rhombohedral BaPdAlGa [No. 160] | DFT-PBEsol | minimum optical phonon frequency ω_min at the Γ point (imaginary modes negative) 67.55 cm^-1
cubic Ca₂PtAg [No. 225] | DFT-r2SCAN | ΔHf -0.64 eV atom⁻¹
rhombohedral Sc₄RhCo₂Hg [No. 166] | DFT-PBEsol | cell volume per atom 16.6 Å³ per atom
orthorhombic indium sulfide bromide [No. 31] | HISS | calculated bandgap energy 3.17 eV